r2SCAN meta-GGA predicts that Gd2S3-type Sc₂O₃ has a stiffness matrix element C11 of 312 GPa, a stiffness matrix element C12 of 108 GPa, a stiffness matrix element C13 of 165 GPa, a stiffness matrix element C22 of 436 GPa, a stiffness matrix element C23 of 92.3 GPa and a stiffness matrix element C33 of 211 GPa.